Calculated properties

Compound; Space group; experiment; Method; Result
NH4(HBr)Br; Imm2, #44; -; r²SCAN+rVV10; "distance to the convex hull 8 meV/atom; E_coh 2.94 eV per atom; mass per unit volume 2.37 g/cm³"
K2HgTeSe; P21/m, #11; -; r²SCAN+rVV10; "distance to the convex hull 21 meV/atom; E_coh 2.48 eV per atom; mass per unit volume 4.63 g/cm³; ΔHf (incl. SOC) -0.925 eV per atom"
RaUBr6; Cc, #9; -; r²SCAN+rVV10; "distance to the convex hull 47 meV/atom; E_coh 3.97 eV per atom; mass per unit volume 5.05 g/cm³; ΔHf (incl. SOC) -1.899 eV per atom"
TiNb2O7; P1; TiNb2O7 (monoclinic, C2/m): density 4.34 g/cm³; r2SCAN meta-GGA; "distance to the convex hull 5 meV/atom; E_coh 6.76 eV per atom; mass per unit volume 4.30 g/cm³"
KNa2TlCl6; R3, #146; -; r²SCAN+rVV10; "distance to the convex hull 25 meV/atom; E_coh 3.03 eV per atom; mass per unit volume 3.09 g/cm³; ΔHf (incl. SOC) -1.682 eV per atom"
KAgPuSe3; Cmcm, #63; -; r²SCAN+rVV10; "distance to the convex hull 0.0 meV/atom; E_coh 3.94 eV per atom; mass per unit volume 6.44 g/cm³; ΔHf (incl. SOC) -1.300 eV per atom"
K3PS3; P213, #198; -; r²SCAN+rVV10; "distance to the convex hull 15 meV/atom; E_coh 3.36 eV per atom; mass per unit volume 2.06 g/cm³"
NbO2F; Ima2; NbO2F (cubic, Pm-3m): density 4 g/cm³ (298 K); r2SCAN meta-GGA; "distance to the convex hull 37 meV/atom; E_coh 6.31 eV per atom; mass per unit volume 3.99 g/cm³"
CsOsHBr6; P-1; -; r²SCAN+rVV10; "distance to the convex hull 36 meV/atom; E_coh 2.94 eV per atom; mass per unit volume 5.18 g/cm³; ΔHf (incl. SOC) -0.657 eV per atom"
MgZnMoO4; Imma; -; r²SCAN+U; "distance to the convex hull 17 meV/atom; mass per unit volume 5.31 g/cm³"
Tl2VCl6; I4/mmm; -; r²SCAN+U+rVV10; "distance to the convex hull 0.0 meV/atom; mass per unit volume 4.97 g/cm³"
Na3LiCrSbO6; C2, #5; -; r²SCAN+U; "distance to the convex hull 0.0 meV/atom; mass per unit volume 4.48 g/cm³; ΔHf (incl. SOC) -2.089 eV per atom"
KAgCo2Cl6; C2/c, #15; -; r²SCAN+U+rVV10; "distance to the convex hull 42 meV/atom; mass per unit volume 3.19 g/cm³"
C8H14I2N2; Cmce; -; r²SCAN+rVV10; "distance to the convex hull 136 meV/atom; E_coh 4.28 eV per atom; mass per unit volume 2.22 g/cm³; ΔHf (incl. SOC) -0.167 eV per atom"
RbLaCdCl6; P-31c, #163; -; r²SCAN+rVV10; "distance to the convex hull 87 meV/atom; E_coh 3.79 eV per atom; mass per unit volume 3.08 g/cm³"
Li3Al3SiO8; R-3m; -; r2SCAN meta-GGA; "distance to the convex hull 57 meV/atom; E_coh 5.81 eV per atom; mass per unit volume 3.39 g/cm³"
ZnGeF6; R-3, #148; -; r2SCAN meta-GGA; "distance to the convex hull 0.0 meV/atom; E_coh 3.98 eV per atom; mass per unit volume 4.44 g/cm³"
K2Pb2S3; I213, #199; -; r²SCAN+rVV10; "distance to the convex hull 44 meV/atom; E_coh 3.42 eV per atom; mass per unit volume 4.69 g/cm³; ΔHf (incl. SOC) -0.899 eV per atom"
MnBO3; R-3, #148; -; r²SCAN+U; "distance to the convex hull 14 meV/atom; mass per unit volume 4.12 g/cm³"
NaTlInCl6; P-31c, #163; -; r²SCAN+rVV10; "distance to the convex hull 75 meV/atom; E_coh 2.96 eV per atom; mass per unit volume 3.85 g/cm³; ΔHf (incl. SOC) -1.390 eV per atom"
RbNp3O9; P1; -; r²SCAN+U; "distance to the convex hull 35 meV/atom; mass per unit volume 6.74 g/cm³"
Rb2TeI4; I4/mmm, #139; -; r²SCAN+rVV10; "distance to the convex hull 31 meV/atom; E_coh 2.45 eV per atom; mass per unit volume 4.18 g/cm³; ΔHf (incl. SOC) -1.016 eV per atom"
Cs2CuAs; Cmcm, #63; -; r²SCAN+rVV10; "distance to the convex hull 0.0 meV/atom; E_coh 2.63 eV per atom; mass per unit volume 4.99 g/cm³"
Tl3Sr2USe6; C2/m, #12; -; r²SCAN+rVV10; "distance to the convex hull 0.0 meV/atom; E_coh 4.16 eV per atom; mass per unit volume 6.76 g/cm³; ΔHf (incl. SOC) -1.367 eV per atom"
Rb2LiPuCl6; Fm-3m, #225; -; r²SCAN+U; "distance to the convex hull 32 meV/atom; mass per unit volume 3.64 g/cm³"
Ca2CoTe4O10Cl2; P-1, #2; -; r²SCAN+U; "distance to the convex hull 0.0 meV/atom; mass per unit volume 4.60 g/cm³; ΔHf (incl. SOC) -1.752 eV per atom"
Sr5Fe4MoO15; C2/m, #12; -; r²SCAN+U; "distance to the convex hull 11 meV/atom; mass per unit volume 5.56 g/cm³"
Ba3Zn2; P4/mbm, #127; -; r2SCAN meta-GGA; "distance to the convex hull 48 meV/atom; E_coh 1.93 eV per atom; mass per unit volume 4.50 g/cm³"
GeSe; Cmcm, #63; GeSe (Pnma): cohesive energy 642 kJ/mol (heats of formation), density 5.6 g/cm³; r²SCAN+rVV10; "distance to the convex hull 79 meV/atom; E_coh 3.54 eV per atom; mass per unit volume 5.54 g/cm³"
MgAlF5; C2/c; -; r2SCAN meta-GGA; "distance to the convex hull 38 meV/atom; E_coh 5.20 eV per atom; mass per unit volume 3.17 g/cm³"
Li8N2Se; I41md, #109; -; r2SCAN meta-GGA; "distance to the convex hull 0.0 meV/atom; E_coh 2.96 eV per atom; mass per unit volume 2.21 g/cm³"
Sr6Bi2SbN; P21/c, #14; -; r²SCAN+rVV10; "distance to the convex hull 116 meV/atom; E_coh 3.47 eV per atom; mass per unit volume 5.10 g/cm³; ΔHf (incl. SOC) -1.022 eV per atom"